1. TiAlMo12 (P2/m): DFT (r2SCAN) unit cell volume 218.2 Å³, number of formula units Z 1